{"compound": "RuZnSi4", "space_group": "I4/mcm", "method": "DFT (r2SCAN)", "unscreened Drude plasma frequency ħω_p [eV]": 2.10, "smallest principal value of unscreened ħω_p [eV]": 1.48, "ħω of the lowest plasmon [eV]": 19.81, "fraction of incident sunlight absorbed by an opaque specimen [%]": 48, "visible transmittance T_vis at a film thickness of 10 nm [%]": 14, "spectral width of the hyperbolic regime [eV]": 0.00}
{"compound": "CaLa₂YBi₄", "space_group": "P2/m, No. 10", "method": "r²SCAN+rVV10", "volume-normalized absorption cross section of a small nanosphere in water (400–700 nm) [μm²/μm³]": 13, "volume-normalized absorption cross section of a small nanosphere in water (700–1350 nm) [μm²/μm³]": 8.9}
{"compound": "Cs₂LiMoF₆", "space_group": "Fm3̄m, No. 225", "method": "DFT (r2SCAN)", "lowest optical phonon frequency at Γ (imaginary shown as negative) [cm^-1]": 30.41}
{"compound": "V₃WMo₄", "space_group": "P4/mmm, No. 123", "method": "DFT (r2SCAN)", "imaginary part of the interband dielectric function at 3 eV": 21, "imaginary part of the interband dielectric function at 5 eV": 16}
{"compound": "CdSbO₂Cl(010) slab", "space_group": "P2₁/m, No. 11", "system": "8.0 Å film", "method": "HISS+SOC", "remark": "doubtful: it includes the strain energy of another functional's geometry", "E_surf [J/m²]": 0.44}
{"compound": "TiCu₃Zn", "space_group": "Cmcm, No. 63", "method": "linear response in r²SCAN", "λ_ep (r2SCAN)": 0.18}
{"compound": "C₁₁H₁₀O₂", "space_group": "P1̄, No. 2", "method": "r²SCAN+rVV10 shifted to the HSE06 gap", "absorption threshold for vertical transitions at α = 1 μm⁻¹ [eV]": 3.74, "computed absorption onset relative to the band gap [eV]": 0.11, "absorption threshold for vertical transitions at α = 10 μm⁻¹ [eV]": 3.94, "coefficient of direct absorption for 589 nm light [per μm]": 0.00, "ideal solar cell efficiency for a 0.5 μm thick absorber with direct absorption only [%]": 0.4}
{"compound": "C₁₀H₈MnN₆O₄S₂", "space_group": "P1̄, No. 2", "method": "r²SCAN+rVV10", "EFG V_zz (Mn) [×10²¹ V/m²]": -5.90, "Mn quadrupolar asymmetry parameter η_Q": 0.18, "Mn quadrupolar coupling constant C_Q (absolute value) [MHz]": 47.1, "highest zero-field quadrupole resonance frequency of the Mn nuclei [MHz]": 14.0, "EFG V_zz (S) [×10²¹ V/m²]": 19.7, "S quadrupolar asymmetry parameter η_Q": 0.05}
{"compound": "CaAg₂Ga₆", "space_group": "Immm, No. 71", "method": "DFT (r2SCAN)", "NN Ga–Ga separation [Å]": 2.51, "shortest Ag–Ga bond length [Å]": 2.64, "shortest Ca–Ga bond length [Å]": 3.14}
{"compound": "Mg₂InTaO₆", "space_group": "R3, No. 146", "method": "DFT (r2SCAN)", "bulk modulus divided by modulus of rigidity": 1.96, "longitudinal speed of sound [km/s]": 6.60, "transverse acoustic velocity [km/s]": 3.64, "mean sound speed [km/s]": 4.06, "θ_Debye [K]": 540, "κ_L,min [W/mK]": 1.5}
{"compound": "Sn₃O₄", "space_group": "C2/m, No. 12", "method": "r²SCAN+rVV10", "volume per atom [Å3/atom]": 16.1}
{"compound": "GaTaO₄", "space_group": "F4̄3m, No. 216", "method": "HSE06+BSE", "binding energy E_b of the lowest-energy direct exciton [eV]": 1.741, "lowest optically allowed excitonic transition energy [eV]": 4.863, "RI at 589 nm (incl. excitons)": 1.673}
{"compound": "ErCuIn(101̄0) slab", "space_group": "P6̄2m, No. 189", "system": "terminated by half a plane of ErCuIn, with In beneath", "method": "DFT (r2SCAN)", "change in distance of the outermost Cu atoms from the slab midplane on relaxation [Å]": -0.22, "change in distance of the outermost Er atoms from the slab midplane on relaxation [Å]": -0.28, "change in distance of the outermost In atoms from the slab midplane on relaxation [Å]": 0.14}
{"compound": "AuF", "space_group": "Pnma, No. 62", "method": "r²SCAN+rVV10", "C11 [GPa]": 74.9, "C12 [GPa]": 63.1, "C13 [GPa]": 36.7, "C22 [GPa]": 182, "C23 [GPa]": 60.5, "C33 [GPa]": 36.6}
{"compound": "NbZnGa", "space_group": "P4/nmm, No. 129", "method": "DFT (r2SCAN)", "EFG V_zz (Nb) [×10²¹ V/m²]": -1.04, "Nb quadrupolar asymmetry parameter η_Q": 0.00, "Nb quadrupolar coupling constant C_Q (absolute value) [MHz]": 8.03, "highest zero-field quadrupole resonance frequency of the Nb nuclei [MHz]": 1.34, "EFG V_zz (Zn) [×10²¹ V/m²]": -2.62, "Zn quadrupolar asymmetry parameter η_Q": 0.00}
{"compound": "Pt₂In₃", "space_group": "P3̄m1, No. 164", "system": "V(In)[0], site 1a at 0 0 0, In-rich", "method": "DFT (r2SCAN)", "formation energy of the unrelaxed defect [eV]": 1.92, "change in total magnetic moment [μB]": 0.0}
{"compound": "Cs₂KTaTe₄", "space_group": "I4̄2m, No. 121", "method": "r²SCAN+rVV10", "electron band mass [m_0]": 0.87}
{"compound": "V₅W₃", "space_group": "Cmmm, No. 65", "method": "DFT (r2SCAN)", "computed band gap with SOC [eV]": 0.00}
{"compound": "amorphous 43.9Al₂O₃·44.6SiO₂·11.5SrO", "method": "hybrid DFT (HSE06)", "remark": "a learned potential made the glass", "computed E_g including tail states [eV]": 5.423}
{"compound": "InGaN (18.75% In)/GaN heterojunction, coherently strained to (101̄0)-oriented GaN", "method": "HSE06 + SOC", "CBM of the second layer relative to the first layer [eV]": 0.483, "computed band gap of the first layer [eV]": 2.484, "computed band gap of the second layer [eV]": 3.222}
{"compound": "β-As2Te3", "space_group": "R-3m", "system": "sheet, 1 layer", "method": "HISS+SOC", "surface EA [eV]": 4.21}
{"compound": "Y₃Ni₁₉B₁₀", "space_group": "C2/m, No. 12", "method": "DFT (r2SCAN)", "mean net atomic charge of Y from Bader analysis [e]": 1.75, "mean net atomic charge of Ni from Bader analysis [e]": -0.10, "mean net atomic charge of B from Bader analysis [e]": -0.33}
{"compound": "NiOF₃", "space_group": "C2/m, No. 12", "system": "-1.6% uniaxial strain along [010]", "method": "hybrid DFT (HSE06)", "computed VBM–CBM gap [eV]": 0.40}
{"compound": "KVF₆", "space_group": "R3̄, No. 148", "method": "DFT (r2SCAN)", "electron effective mass for density of states calculations [m_0]": 33, "electron effective density of states (Nc) at 300 K [cm^-3]": 4.7e+21, "ΔE to next CB [eV]": 0.00, "effective mass (holes) [m_0]": 9.0, "m_dh* [m_0]": 8.7, "effective density of states in the valence band at 300 K [cm^-3]": 6.5e+20}